r2SCAN predicts that Cs2SiH6 (Fm-3m) has a lowest optical-branch frequency at the BZ center (negative for an imaginary mode) of 68.50 cm⁻¹.
HSE06 gives ZrNi2Si2 (#139) ((110) in-plane biaxial strain of -1.5%) a lowest optical-branch frequency at the BZ center (negative for an imaginary mode) of 168.9 cm⁻¹.
r2SCAN gives MgLaNO (#26) a lowest optical-branch frequency at the BZ center (negative for an imaginary mode) of 87.98 cm⁻¹, a relative permittivity ε_r (electronic contribution, averaged over directions) of 5.141 and a long-wavelength refractive index n_∞ averaged over polarisation directions of 2.267.
PBEsol predicts that Cu2Sn (#225) has a lowest optical-branch frequency at the BZ center (negative for an imaginary mode) of 123.8 cm⁻¹.
PET-OMat-S (machine-learned potential) gives ordered Ga0.25Al0.75As0.5Sb0.5 (#156) a lowest optical-branch frequency at the BZ center (negative for an imaginary mode) of 41.25 cm⁻¹.
r2SCAN predicts that Li2CdSnS4 (#121) has a lowest optical-branch frequency at the BZ center (negative for an imaginary mode) of 72.53 cm⁻¹.
r2SCAN+D3(BJ) predicts that ZrPt2S3Se3 (#156) has a lowest optical-branch frequency at the BZ center (negative for an imaginary mode) of 26.80 cm⁻¹.
rev-vdW-DF2 predicts that β1-Ni3Si has a lowest optical-branch frequency at the BZ center (negative for an imaginary mode) of 197.6 cm⁻¹.
HISS gives Zr3Sn (#221) a lowest optical-branch frequency at the BZ center (negative for an imaginary mode) of 147.0 cm⁻¹.
PBEsol predicts that Ti2GeC MAX phase (#194) has a lowest optical-branch frequency at the BZ center (negative for an imaginary mode) of 98.31 cm⁻¹.
PET-OMat-S (machine-learned potential) gives Mn2FeB2 (#65) a lowest optical-branch frequency at the BZ center (negative for an imaginary mode) of 216.5 cm⁻¹.
MACE-MPA-0 (machine-learned potential) predicts that Sc2Ru2Al (#71) has a lowest optical-branch frequency at the BZ center (negative for an imaginary mode) of 105.0 cm⁻¹.